First-principles data

Q: What does DFT (r2SCAN) give for β-chromium oxyhydroxide in Pmn2_1?
A: The Eg (r2SCAN starting point of G0W0) is 2.43 eV.

Q: What does DFT (r2SCAN) give for lithium iron hydroxyphosphate (LiFe(PO4)(OH)) in P-1?
A: The Eg (r2SCAN starting point of G0W0) is 2.01 eV.